r2SCAN + SOC predicts that CaMg14CrO16 in Pmmm has a magnetic anisotropy constant of 0.090 MJ/m³, a magnetic anisotropy energy of 0.18 meV per magnetic atom and a spin magnetisation of 0.15 T.
r2SCAN + SOC predicts that Cr2RuC in R3m has a magnetic anisotropy constant of 0.076 MJ/m³ and a magnetic anisotropy energy of 0.010 meV per magnetic atom.
r2SCAN + SOC gives Na5FeCl8 in Cmmm a magnetic anisotropy constant of 0.051 MJ/m³ and a magnetic anisotropy energy of 0.11 meV per magnetic atom.
r2SCAN + SOC predicts that CrTa2Se6 in C2/m has a magnetic anisotropy constant of 0.37 MJ/m³, a magnetic anisotropy energy of 0.47 meV per magnetic atom and a spin magnetisation of 0.15 T.
r2SCAN + SOC predicts that Y2MnAgC in P4/mmm has a magnetic anisotropy constant of -0.36 MJ/m³ and a magnetic anisotropy energy of -0.22 meV per magnetic atom.
r2SCAN + SOC gives PdPt2 in I4/mmm a magnetic anisotropy constant of 0.98 MJ/m³, a magnetic anisotropy energy of 0.093 meV per magnetic atom, a magnetic anisotropy field of 10 T, a magnetic hardness parameter of 4.69, a bound on the energy product of 11 kJ/m³ and a spin magnetisation of 0.24 T.
r2SCAN + SOC predicts that FeIr2Pt in I-4m2 has a magnetic anisotropy constant of -20.0 MJ/m³, a magnetic anisotropy energy of -7.0 meV per magnetic atom and a spin magnetisation of 0.77 T.
r2SCAN + SOC predicts that FeRh2Cu in P4/mmm has a magnetic anisotropy constant of -1.64 MJ/m³ and a magnetic anisotropy energy of -0.53 meV per magnetic atom.
r2SCAN + SOC predicts that Ti2Co2Pt2ZnAl in P-4m2 has a magnetic anisotropy constant of 2.56 MJ/m³ and a magnetic anisotropy energy of 0.88 meV per magnetic atom.
r2SCAN + SOC predicts that Zr2FeIr in P4/mmm has a magnetic anisotropy constant of -0.60 MJ/m³ and a magnetic anisotropy energy of -0.26 meV per magnetic atom.
r2SCAN + SOC gives lithium vanadium oxyfluoride in C2/m a magnetic anisotropy constant of 0.20 MJ/m³ and a magnetic anisotropy energy of 0.066 meV per magnetic atom.
r2SCAN + SOC predicts that Mn3Pd4Ga in I4/mmm has a magnetic anisotropy constant of -0.71 MJ/m³, a magnetic anisotropy energy of -0.17 meV per magnetic atom and a spin magnetisation of 0.46 T.
r2SCAN + SOC predicts that Hf5Mn4Ni in P4/mmm has a magnetic anisotropy constant of 8.09 MJ/m³ and a magnetic anisotropy energy of 4.2 meV per magnetic atom.
r2SCAN + SOC predicts that V2CrNi in P4/mmm has a magnetic anisotropy constant of -0.091 MJ/m³, a magnetic anisotropy energy of -0.0070 meV per magnetic atom and a spin magnetisation of 0.38 T.
r2SCAN + SOC gives MnH2Cl2 in C2/m a magnetic anisotropy constant of 0.0001 MJ/m³, a magnetic anisotropy energy of 0.0001 meV per magnetic atom and a spin magnetisation of 0.61 T.
r2SCAN + SOC predicts that Ni7Pt5 in C2/m has a magnetic anisotropy constant of 1.15 MJ/m³, a magnetic anisotropy energy of 0.16 meV per magnetic atom, a magnetic anisotropy field of 5.0 T, a magnetic hardness parameter of 2.08, a bound on the energy product of 67 kJ/m³ and a spin magnetisation of 0.58 T.
r2SCAN + SOC predicts that Ti3TaMn2 in P4/mmm has a magnetic anisotropy constant of -0.64 MJ/m³, a magnetic anisotropy energy of -0.18 meV per magnetic atom and a spin magnetisation of 0.11 T.
r2SCAN + SOC gives Fe2Rh3Pt3 in Pmmm a magnetic anisotropy constant of 1.51 MJ/m³, a magnetic anisotropy energy of 0.53 meV per magnetic atom, a magnetic anisotropy field of 4.2 T, a magnetic hardness parameter of 1.51, a bound on the energy product of 166 kJ/m³ and a spin magnetisation of 0.91 T.
r2SCAN + SOC predicts that V3PdAg in I4mm has a magnetic anisotropy constant of 0.091 MJ/m³ and a magnetic anisotropy energy of 0.021 meV per magnetic atom.
r2SCAN + SOC gives TiV2Se4 in Fdd2 a magnetic anisotropy constant of 0.069 MJ/m³ and a magnetic anisotropy energy of 0.030 meV per magnetic atom.
r2SCAN + SOC predicts that L12-ordered Mn3Ir has a magnetic anisotropy constant of 13.8 MJ/m³, a magnetic anisotropy energy of 1.6 meV per magnetic atom, a magnetic anisotropy field of 45 T, a magnetic hardness parameter of 5.37, a bound on the energy product of 120 kJ/m³ and a spin magnetisation of 0.78 T.
r2SCAN + SOC gives V5Al2 in C2/m a magnetic anisotropy constant of 0.063 MJ/m³ and a magnetic anisotropy energy of 0.0097 meV per magnetic atom.
r2SCAN + SOC gives Co3Ni in Cmmm a magnetic anisotropy constant of 0.27 MJ/m³, a magnetic anisotropy energy of 0.018 meV per magnetic atom, a magnetic anisotropy field of 0.40 T, a magnetic hardness parameter of 0.34, a bound on the energy product of 411 kJ/m³ and a spin magnetisation of 1.70 T.
r2SCAN + SOC gives SrCoWO6 in C2 a magnetic anisotropy constant of 0.25 MJ/m³ and a magnetic anisotropy energy of 0.18 meV per magnetic atom.
r2SCAN + SOC gives CaMn2Si2 in I4/mmm a magnetic anisotropy constant of 0.42 MJ/m³ and a magnetic anisotropy energy of 0.12 meV per magnetic atom.
r2SCAN + SOC gives NiAs-type CrSb in P63/mmc a magnetic anisotropy constant of 1.42 MJ/m³ and a magnetic anisotropy energy of 0.37 meV per magnetic atom.
r2SCAN + SOC predicts that LaCoSb in Cmcm has a magnetic anisotropy constant of 0.68 MJ/m³ and a magnetic anisotropy energy of 0.31 meV per magnetic atom.
r2SCAN + SOC predicts that Fe5Ir in Cmmm has a magnetic anisotropy constant of 1.48 MJ/m³, a magnetic anisotropy energy of 0.14 meV per magnetic atom, a magnetic anisotropy field of 1.6 T, a magnetic hardness parameter of 0.59, a bound on the energy product of 1053 kJ/m³ and a spin magnetisation of 2.30 T.
r2SCAN + SOC predicts that Mn2HfS4 in P4122 has a magnetic anisotropy constant of -0.019 MJ/m³ and a magnetic anisotropy energy of -0.0086 meV per magnetic atom.
r2SCAN + SOC predicts that Zr2FeAu in P4/mmm has a magnetic anisotropy constant of -0.90 MJ/m³ and a magnetic anisotropy energy of -0.41 meV per magnetic atom.
r2SCAN + SOC predicts that TaFeCoIn in F-43m has a magnetic anisotropy constant of -1.15 MJ/m³ and a magnetic anisotropy energy of -0.21 meV per magnetic atom.
r2SCAN + SOC predicts that VAgAu2 in P4/mmm has a magnetic anisotropy constant of -1.80 MJ/m³ and a magnetic anisotropy energy of -0.75 meV per magnetic atom.